zinc-blende BePo [F-43m]
functional: DFT (r2SCAN)
remark: signs depend on the cell's orientation
electrons' part of the Pockels coefficient (r41): -0.24 pm/V

Zn2SiO5 [Imm2, No. 44]
functional: DFT (r2SCAN)
remark: signs depend on the cell's orientation
electrons' part of the Pockels coefficient (r13): 0.24 pm/V
electrons' part of the Pockels coefficient (r42): -0.20 pm/V
electrons' part of the Pockels coefficient (r33): 0.11 pm/V
electrons' part of the Pockels coefficient (r51): 0.27 pm/V
electrons' part of the Pockels coefficient (r23): -0.20 pm/V

BN [P-6m2, No. 187]
functional: r²SCAN and r²SCAN+rVV10
remark: signs depend on the cell's orientation
electrons' part of the Pockels coefficient (r22): 2.86 pm/V

crawfordite (Na3Sr(CO3)(PO4))
functional: DFT (r2SCAN)
remark: signs depend on the cell's orientation
electrons' part of the Pockels coefficient (r22): -0.19 pm/V
electrons' part of the Pockels coefficient (r41): 0.02 pm/V
electrons' part of the Pockels coefficient (r32): 0.22 pm/V
electrons' part of the Pockels coefficient (r61): 0.09 pm/V
electrons' part of the Pockels coefficient (r63): 0.02 pm/V
electrons' part of the Pockels coefficient (r52): 0.02 pm/V

Pb15TiO17 [Pmm2, No. 25]
functional: r²SCAN and r²SCAN+rVV10
remark: signs depend on the cell's orientation
electrons' part of the Pockels coefficient (r51): 0.25 pm/V
electrons' part of the Pockels coefficient (r23): 0.28 pm/V
electrons' part of the Pockels coefficient (r13): 0.22 pm/V
electrons' part of the Pockels coefficient (r42): 0.32 pm/V
electrons' part of the Pockels coefficient (r33): 0.03 pm/V

RbAs [P212121, No. 19]
functional: r²SCAN and r²SCAN+rVV10
remark: signs depend on the cell's orientation
electrons' part of the Pockels coefficient (r41): 0.77 pm/V
electrons' part of the Pockels coefficient (r52): 0.42 pm/V
electrons' part of the Pockels coefficient (r63): 0.42 pm/V

Ga5O7(OH) [P63mc, No. 186]
functional: DFT (r2SCAN)
remark: signs depend on the cell's orientation
electrons' part of the Pockels coefficient (r33): 0.18 pm/V
electrons' part of the Pockels coefficient (r13): -0.04 pm/V
electrons' part of the Pockels coefficient (r51): -0.05 pm/V

CaAg2F8 [I422, No. 97]
functional: DFT (r2SCAN)
remark: signs depend on the cell's orientation
electrons' part of the Pockels coefficient (r41): 0.00 pm/V

Cd4BeTe5 [I-4, No. 82]
functional: r²SCAN and r²SCAN+rVV10
remark: signs depend on the cell's orientation
electrons' part of the Pockels coefficient (r41): -2.85 pm/V
electrons' part of the Pockels coefficient (r63): -2.88 pm/V
electrons' part of the Pockels coefficient (r13): -2.27 pm/V
electrons' part of the Pockels coefficient (r51): -2.24 pm/V

chalcopyrite BeGeP2
functional: DFT (r2SCAN)
remark: signs depend on the cell's orientation
electrons' part of the Pockels coefficient (r63): -1.31 pm/V
electrons' part of the Pockels coefficient (r41): -1.32 pm/V

BaSrBiSbO6 [R3, No. 146]
functional: DFT (r2SCAN)
remark: signs depend on the cell's orientation
electrons' part of the Pockels coefficient (r33): -0.40 pm/V
electrons' part of the Pockels coefficient (r41): 0.00 pm/V
electrons' part of the Pockels coefficient (r22): -0.19 pm/V
electrons' part of the Pockels coefficient (r51): -0.30 pm/V
electrons' part of the Pockels coefficient (r11): -0.04 pm/V
electrons' part of the Pockels coefficient (r13): -0.28 pm/V

Ca2MgCrN4 [Pmn21, No. 31]
functional: DFT (r2SCAN)
remark: signs depend on the cell's orientation
electrons' part of the Pockels coefficient (r33): 1.46 pm/V
electrons' part of the Pockels coefficient (r23): -0.59 pm/V
electrons' part of the Pockels coefficient (r51): -0.46 pm/V
electrons' part of the Pockels coefficient (r42): -0.58 pm/V
electrons' part of the Pockels coefficient (r13): -0.42 pm/V

ZnGaAlSe4 [I-4, No. 82]
functional: DFT (r2SCAN)
remark: signs depend on the cell's orientation
electrons' part of the Pockels coefficient (r63): -2.26 pm/V
electrons' part of the Pockels coefficient (r41): -2.27 pm/V
electrons' part of the Pockels coefficient (r13): -0.10 pm/V
electrons' part of the Pockels coefficient (r51): -0.10 pm/V

K2TiSi3O9 [R3, No. 146]
functional: DFT (r2SCAN)
remark: signs depend on the cell's orientation
electrons' part of the Pockels coefficient (r11): -0.79 pm/V
electrons' part of the Pockels coefficient (r33): 0.34 pm/V
electrons' part of the Pockels coefficient (r41): 0.00 pm/V
electrons' part of the Pockels coefficient (r13): -0.22 pm/V
electrons' part of the Pockels coefficient (r51): -0.23 pm/V
electrons' part of the Pockels coefficient (r22): -0.08 pm/V

YSc(AsO4)2 [I-4m2, No. 119]
functional: DFT (r2SCAN)
remark: signs depend on the cell's orientation
electrons' part of the Pockels coefficient (r13): 0.42 pm/V
electrons' part of the Pockels coefficient (r51): 0.36 pm/V

LaBiO2S [P3m1, No. 156]
functional: DFT (r2SCAN)
remark: signs depend on the cell's orientation
electrons' part of the Pockels coefficient (r51): -1.61 pm/V
electrons' part of the Pockels coefficient (r13): -1.62 pm/V
electrons' part of the Pockels coefficient (r33): -0.18 pm/V
electrons' part of the Pockels coefficient (r22): -1.33 pm/V

YAgS2 [P3m1]
functional: DFT (r2SCAN)
remark: signs depend on the cell's orientation
electrons' part of the Pockels coefficient (r22): 0.87 pm/V
electrons' part of the Pockels coefficient (r51): -0.15 pm/V
electrons' part of the Pockels coefficient (r13): -0.15 pm/V
electrons' part of the Pockels coefficient (r33): -0.56 pm/V

InSbS [Cm, No. 8]
functional: r²SCAN and r²SCAN+rVV10
remark: signs depend on the cell's orientation
electrons' part of the Pockels coefficient (r33): -3.10 pm/V
electrons' part of the Pockels coefficient (r51): -0.76 pm/V
electrons' part of the Pockels coefficient (r42): 0.42 pm/V
electrons' part of the Pockels coefficient (r21): 0.35 pm/V
electrons' part of the Pockels coefficient (r13): -0.65 pm/V
electrons' part of the Pockels coefficient (r23): 0.36 pm/V

BiGeF7 [P21, No. 4]
functional: DFT (r2SCAN)
remark: signs depend on the cell's orientation
electrons' part of the Pockels coefficient (r12): -0.22 pm/V
electrons' part of the Pockels coefficient (r22): 0.20 pm/V
electrons' part of the Pockels coefficient (r61): -0.22 pm/V
electrons' part of the Pockels coefficient (r43): -0.05 pm/V
electrons' part of the Pockels coefficient (r32): -0.05 pm/V
electrons' part of the Pockels coefficient (r63): -0.06 pm/V

NdP3O9·3H2O [P-6]
functional: DFT (r2SCAN)
remark: signs depend on the cell's orientation
electrons' part of the Pockels coefficient (r22): 0.15 pm/V
electrons' part of the Pockels coefficient (r11): 0.05 pm/V

Zr3O3N2 [Cm, No. 8]
functional: DFT (r2SCAN)
remark: signs depend on the cell's orientation
electrons' part of the Pockels coefficient (r62): 1.07 pm/V
electrons' part of the Pockels coefficient (r53): -0.94 pm/V
electrons' part of the Pockels coefficient (r21): 0.86 pm/V
electrons' part of the Pockels coefficient (r31): -0.85 pm/V
electrons' part of the Pockels coefficient (r11): 0.25 pm/V
electrons' part of the Pockels coefficient (r23): 0.08 pm/V

ordered CdTe0.8S0.2 [R3m, No. 160]
functional: r²SCAN and r²SCAN+rVV10
remark: signs depend on the cell's orientation
electrons' part of the Pockels coefficient (r33): 6.34 pm/V
electrons' part of the Pockels coefficient (r22): -2.92 pm/V
electrons' part of the Pockels coefficient (r13): -1.01 pm/V
electrons' part of the Pockels coefficient (r51): -1.00 pm/V

MnAlSi [I4mm, No. 107]
functional: DFT (r2SCAN)
remark: signs depend on the cell's orientation
electrons' part of the Pockels coefficient (r33): -0.81 pm/V
electrons' part of the Pockels coefficient (r51): 0.08 pm/V
electrons' part of the Pockels coefficient (r13): 0.08 pm/V

C2H6N4O4PRb [Fdd2]
functional: r²SCAN and r²SCAN+rVV10
remark: signs depend on the cell's orientation
electrons' part of the Pockels coefficient (r42): 0.66 pm/V
electrons' part of the Pockels coefficient (r51): -0.56 pm/V
electrons' part of the Pockels coefficient (r13): -0.52 pm/V
electrons' part of the Pockels coefficient (r23): 0.57 pm/V
electrons' part of the Pockels coefficient (r33): -0.03 pm/V